Crystal  Space group  System  Method  Result
Cs2CuAsO4  P21/m  -  DFT (r2SCAN)  cesium 5p occupation number per atom 5.9; VBM-referenced center of mass of the occupied Cs 5p partial DOS -8.00 eV; copper 3d occupation number per atom 9.6; VBM-referenced center of mass of the occupied Cu 3d partial DOS -1.21 eV; arsenic 4s occupation number per atom 0.5; VBM-referenced center of mass of the occupied As 4s partial DOS -9.40 eV
ZrI2  Pmn21  -  r2SCAN+rVV10 shifted to the HSE06 gap  long-wavelength refractive index 3.42; optical dielectric constant 11.7; refractive index at a wavelength of 589 nm 3.01; long-wavelength Δn 1.813; birefringence (λ = 589 nm) 0.911; optical absorption edge at 1 μm⁻¹ (direct transitions only) 0.83 eV
LaAlGe2  -  (001) film, slab thickness of about 7 Å, indexed in the ordered cell, Al atoms nearest the surface replaced with Sn  rMS-RPBEl  vacuum work function 3.9 eV
Zn2SSe  I41/amd  P = 2 GPa  r2SCAN+D4  density of states N(E) averaged over approximately EF ± 0.2 eV 0.189 states/eV per atom
Cs6Cr2O7  P21/c  -  r2SCAN+U  C46 0.2 GPa
NaLiBeGeSe4  I-4  -  DFT (PBEsol)  me* 0.65 mₑ
NaAgGa2S4  I-4  -  hybrid DFT (HSE06)  computed bandgap energy 2.9 eV
CdInAsS  R3m  O at the As position  r2SCAN+rVV10 with HSE06 band edges  (+/0) CTL above the VBM 0.91 eV; (+/0) CTL below the CBM 0.01 eV